Simulation summary

SrMgAgAu2 [I-4m2] | r²SCAN | density of states at the Fermi energy including spin-orbit interaction 0.35 per eV per atom
PbPr2Se4 [I-42d] | HSE | ε∞ 9.70 | min ω_opt(Γ) 29 cm⁻¹ | highest zone-centre vibrational frequency including the LO shift 202 cm⁻¹